1. Li5Mg (P-62m): PBEsol D(E) averaged from about 0.2 eV below to about 0.2 eV above E_F 0.448 states/eV per atom
2. AuPdYbSi2 (I-4m2): r2SCAN mean Bader charge on ytterbium atoms 1.51 e, mean Bader charge on palladium atoms -0.69 e, mean Bader charge on gold atoms -1.05 e, mean Bader charge on silicon atoms 0.11 e
3. In5MgCa2 (I4/mmm): r2SCAN bulk modulus B_0 43 GPa
4. Ba6O5 (P4/mmm): r²SCAN+rVV10 shear modulus μ 31 GPa, elastic modulus 80 GPa
5. NbAs (Cmcm): r2SCAN E_f -0.71 eV atom⁻¹
6. B2 PrCd(110) grown on trigonal BaMg2P2(0001): r²SCAN+rVV10 minimum distance across the interface d_min 2.89 Å, dipole-induced potential shift at the interface 0.52 eV
7. WOF4 (I4/m): r²SCAN+U+rVV10 E_f -2.64 eV atom⁻¹ [experiment: WOF4 (monoclinic, C2/m): formation enthalpy = -1445 kJ/mol]
8. Cd2TeSe (I-42d): r²SCAN+rVV10 Cd–Se nearest-neighbor distance 2.65 Å, Cd–Te nearest-neighbor distance 2.81 Å
9. CaRh2Si (P63/mmc): r2SCAN hyperbolic bandwidth 0.00 eV, interband ε_2 averaged over 800–2500 nm 37
10. hexagonal tantalum diboride (0001) grown on hexagonal cadmium sulfide (10-10): r²SCAN+rVV10 (remark: this method failed a lab check: work of separation) ideal work of separation 2.30 J m⁻²
11. Re5Mo3 (P4/mmm): r2SCAN D(E) averaged from about 0.2 eV below to about 0.2 eV above E_F 0.825 states/eV per atom
12. MgZr2CN2 (P-3m1), (01-12) surface: r2SCAN E_vac − E_F 3.50 eV